crystal & symmetry & functional & result \\
\hline
CoPt2Cu & P4/mmm & EAM (force field) & volume of the conventional unit cell (Z = 1) 51.41 Å³ \\
AgCuHgSiSe4 & I-4 & r2SCAN meta-GGA & volume of the conventional unit cell (16 atoms) 385.4 Å³ \\
SrAg$_{2}$GaGe & I4mm & MACE-MPA-0 (machine-learned potential) & volume of the conventional unit cell (10 atoms) 223.9 Å³ \\
Fe2AlCl8 & C2/m & r2SCAN+U+rVV10 & volume of the conventional unit cell (Z = 2) 548.0 Å³ \\
Ti$_{2}$N$_{2}$O & Cmc2$_{1}$ & DFT (PBEsol) & volume of the conventional unit cell 325.8 Å³; number of atoms in the cell 20; volume per atom 16.29 Å³ \\
Nb$_{3}$V$_{3}$AlSn & R3 & DFT (PBEsol) & volume of the conventional unit cell (hexagonal axes, 24 atoms) 382.3 Å³ \\
In$_{2}$HgTe$_{2}$ & P2$_{1}$/m & r2SCAN meta-GGA & volume of the conventional unit cell (10 atoms) 311.2 Å³ \\
Zr$_{2}$Ru$_{3}$Si & R$\bar{3}$m & r2SCAN meta-GGA & volume of the conventional unit cell (hexagonal axes, 18 atoms) 287.2 Å³; volume per atom 15.96 Å³ \\